First-principles data

ScB3N4 (P-43m, No. 215)
functional: RS-DDH
calculated band-gap energy: 4.2 eV